DFT results

| crystal | symmetry | system | theory | result |
|---|---|---|---|---|
| monoclinic ordered Mg0.5Zn0.5Se | No. 8 | - | r²SCAN+rVV10 and r²SCAN | position of the strongest Raman peak 70 cm^-1; percentage contribution of the strongest mode to the total integrated Raman intensity 25; Raman scattering efficiency of the most intense mode 23 ×10⁻⁹ per cm per sr; differential Raman cross section per unit volume summed over all lines 92 ×10⁻⁹ per cm per sr; mean optical dielectric constant 5.19 |
| scheelite LuNbO4 | - | - | HSE | formation enthalpy -3.31 eV atom⁻¹ |
| orthorhombic Zr2Rh5Ir | No. 55 | - | r²SCAN | average Bader volume of Zr 11.6 Å³; average Bader volume of Rh 16.1 Å³; average Bader volume of Ir 18.1 Å³ |
| trigonal AgPtIO6 | No. 163 | - | r²SCAN shifted to the HSE06 gap | zero-frequency electronic refractive index 2.42; electronic dielectric constant 5.87; refractive index at 589 nm 2.67; double refraction at long wavelengths 0.201; birefringence value (Δn) at λ = 589 nm 0.196; direct optical absorption onset E_onset at 1 μm⁻¹ 2.65 eV |
| tetragonal KHF2 | - | - | r²SCAN | Vzz at the K nucleus 0.046 ×10²¹ V/m²; electric field gradient asymmetry η at the potassium nucleus 0.00; size of the K NMR quadrupolar coupling CQ 0.068 MHz; highest-frequency K NQR line 0.034 MHz; Vzz at the H nucleus 0.78 ×10²¹ V/m²; electric field gradient asymmetry η at the hydrogen nucleus 0.04 |
| Cr3Si-type Nb3Al | - | Al-site Mg, 1/16 substitution | r²SCAN | substitutional energy 1.82 eV |
| ZnAl2Te2Se2 | P1 | - | r²SCAN+rVV10 | occupied Te 5p band centre relative to the VBM -2.05 eV; Se 4p electron count per atom (filled states) 4.7; occupied Se 4p band centre relative to the VBM -2.73 eV |
| triclinic TlMnFe2Cl8 | No. 1 | - | r²SCAN+U+rVV10 | formation enthalpy -1.21 eV atom⁻¹ |